DFT results

crystal; space group; system; theory; lowest zone-center optical phonon frequency (negative if imaginary) [1/cm]; ε∞ (isotropic average); direction-averaged n(0); extraordinary minus ordinary refractive index
MgSc2GeO6; No. 146; at the lattice parameters of MgSc2SnO6; DFT (PBEsol); 162.4; 4.417; 2.102; -0.044